{"compound": "CdSiAs2(110) deposited on MgSiAs2(110)", "method": "DFT-HSE06", "remark": "not checked against measurements", "valence band offset (CdSiAs2 relative to MgSiAs2) [eV]": 0.36, "conduction band offset (CdSiAs2 relative to MgSiAs2) [eV]": 0.08}
{"compound": "Na2HgO2(001) deposited on ε-GaSe(0001)", "method": "r2SCAN+rVV10 with HSE06 band edges", "valence band offset (Na2HgO2 relative to GaSe) [eV]": 0.788, "conduction band offset (Na2HgO2 relative to GaSe) [eV]": 1.80}